Calculated properties

formula  method  remark  film ε∞,zz (z along the surface normal)
hexagonal AlN (11-20)/body-centered cubic Nb (100) interface  r2SCAN+rVV10  this method missed its lab check  4.20